First-principles data

formula, symmetry, functional, remark, result
NbV₂Sb, Ama2, HISS+SOC, -, unit-cell volume (Z = 4) 253.5 Å³; volume per atom 15.84 Å³
MgCu2-type ZrFe₂, -, EAM (force field), -, volume of the conventional unit cell (Z = 8) 328.2 Å³
ZnSc₂O₄, Fd-3m, MACE-MPA-0 (machine-learned potential), -, conventional cell volume (56 atoms) 685.9 Å³; volume per atom 12.25 Å³
Re₂S₃Se, Pm, vdW-DF-C09, -, cell volume V 107.3 Å³; number of formula units Z 1; volume per atom 17.89 Å³
K₂PtC₂, P-3m1, PET-MAD-S 1.6 (machine-learned potential), -, unit cell volume 117.3 Å³; number of atoms in the cell 5
NaInAs, P-1, SevenNet-l3i5 (machine-learned potential), -, conventional cell volume (Z = 2) 170.0 Å³
CuPt-ordered GaP₀.₅As₀.₅, -, r2SCAN, -, unit cell volume (hexagonal axes) 260.3 Å³; number of atoms in the cell 12
RbPrTe₄, P4/nbm, r2SCAN, -, unit cell volume 452.4 Å³; number of atoms in the cell 12
Na₂AlGaS₄, I-4, r2SCAN+rVV10, -, cell volume 353.3 Å³; number of formula units Z 2
BaSbAs₂, C2/m, r2SCAN+rVV10, -, unit cell volume (16 atoms) 474.7 Å³; volume per atom 29.67 Å³
Cu₂Mn₂TeO₆, C2/m, PBEsol, not the ground state, unit cell volume (22 atoms) 301.6 Å³
Li5Cr2As4, I-4, PBE, -, conventional cell volume 420.0 Å³; number of atoms in the cell 22
Ba₂Si₃O₈, C2/m, MACE-MPA-0 (machine-learned potential), -, unit cell volume (26 atoms) 369.8 Å³; volume per atom 14.22 Å³
TaH2, Fm-3m, r2SCAN, -, volume of the conventional unit cell (Z = 4) 91.68 Å³; volume per atom 7.640 Å³
LaNiSi, I4₁md, r2SCAN, -, unit cell volume 245.1 Å³; number of atoms in the cell 12
TiWCu3Ni3, Pmm2, PBE, -, unit-cell volume 101.4 Å³; number of formula units Z 1
BaSrHf₂O₆, Fm-3m, PBEsol, -, unit cell volume 565.7 Å³; number of formula units Z 4
NiLi₇, Fm-3m, PBEsol, -, unit-cell volume (32 atoms) 505.5 Å³; volume per atom 15.80 Å³
HfZrB4, Cmmm, r2SCAN, -, conventional cell volume 257.5 Å³; number of atoms in the cell 24
PNbS₄, I-4, r2SCAN, -, conventional cell volume 310.1 Å³; number of atoms in the cell 12; volume per atom 25.84 Å³
PdZrF6, R-3, r2SCAN, -, unit cell volume (hexagonal axes) 369.6 Å³; number of formula units Z 3
regular Heusler Fe₂CoGa, -, r2SCAN, -, cell volume 193.1 Å³; number of formula units Z 4; volume per atom 12.07 Å³
Cu2AuO4, C2/c, r2SCAN+U+rVV10, -, cell volume (Z = 4) 304.6 Å³
Na₂ZrO₃, C2/m, r2SCAN, -, unit cell volume 297.8 Å³; number of formula units Z 4; volume per atom 12.41 Å³